First-principles data

r²SCAN run on V2Co9Ga in P4/mmm finished: V 3d partial density of states at the Fermi level per eV per V atom = 0.30, Co 3d partial density of states at the Fermi level per eV per Co atom = 0.82, Ga 4s partial density of states at the Fermi level per eV per Ga atom = 0.021, Ga 4p partial density of states at the Fermi level per eV per Ga atom = 0.21
r²SCAN run on tetragonal Ti2Mn in No. 139 finished: shear modulus = 39 GPa
r²SCAN run on tetragonal MnFeRhAl in No. 115 finished: theoretical E_gap = 0.00 eV
r2SCAN+rVV10 run on monoclinic Ba2SiSe4 in No. 11 finished: average QTAIM charge of Ba = 1.48 e, average QTAIM charge of Si = 2.25 e, average QTAIM charge of Se = -1.30 e
r²SCAN run on monoclinic CsLiBaP2O7 in No. 14 finished: ratio of bulk modulus to shear modulus = 1.91, longitudinal sound velocity v_L = 4.08 km s⁻¹, transverse sound velocity = 2.27 km s⁻¹, average sound velocity = 2.52 km s⁻¹, θ_D = 295 K, minimum lattice thermal conductivity = 0.74 W/m·K
r²SCAN run on rhombohedral Y5Hf3N8 in No. 166 finished: Y 4d partial density of states at the Fermi level per eV per Y atom = 0.31, Hf 5d partial density of states at the Fermi level per eV per Hf atom = 0.35, N 2p partial density of states at the Fermi level per eV per N atom = 0.070
HSE06+SOC run on cubic Ag3Sn2Ge3P6 in No. 217, electron carriers finished: 300 K Seebeck coefficient when doped to 1e+18 carriers per cubic centimeter = -452 μV/K, 300 K Seebeck coefficient when doped to 1e+19 carriers per cubic centimeter = -260 μV/K, 300 K Seebeck coefficient when doped to 1e+20 carriers per cubic centimeter = -101 μV/K, 300 K Seebeck coefficient when doped to 1e+21 carriers per cubic centimeter = -39 μV/K
r²SCAN run on Be4Te3Se in P-4m2 finished: ν of the strongest IR band = 470 cm-1, IR intensity of the most intense mode = 1679 km/mol, ΣI_IR = 3218 km/mol, max. polar LO freq. = 531 cm-1
r2SCAN+rVV10 run on orthorhombic K2MoOCl5(011) surface in No. 62, top layer KCl, then Cl and OCl finished: sphere-integrated magnetisation of the outermost molybdenum atoms = 0.38 μ_B
r²SCAN run on monoclinic TaNbSe3 in No. 11 finished: main component V_zz of the EFG tensor at Ta = 10.3 ×10²¹ V/m², asymmetry parameter of the electric field gradient at Ta = 0.99, modulus of the tantalum nuclear quadrupole coupling e²Qq/h = 786 MHz, highest zero-field quadrupole resonance frequency of the Ta nuclei = 151 MHz, main component V_zz of the EFG tensor at Nb = 3.22 ×10²¹ V/m², asymmetry parameter of the electric field gradient at Nb = 0.44
r²SCAN run on YNiRuSi2 in I-4m2 finished: mean Y Bader volume = 14.5 Å³, mean Ni Bader volume = 13.7 Å³, mean Ru Bader volume = 19.7 Å³, mean Si Bader volume = 15.0 Å³
r2SCAN+rVV10 run on KPbYCl6 in P-31c finished: theoretical E_gap = 4.96 eV